Computed values

When Sr2PdPtH8 (C2/m) is calculated with RPA@r2SCAN, the energy of mixing from SrPtH4 and SrPdH4 in the Immm structure is 1.797 meV/atom.